compound; symmetry; functional; result
calcium indium oxide Ca2In2O5; C2/c, No. 15; DFT-LDA; "cell volume V (Z = 4) 475.1 Å³; volume per atom 13.20 Å³"
PtPdCoNi3; R3m; r²SCAN; cell volume V (hexagonal axes, Z = 3) 220.4 Å³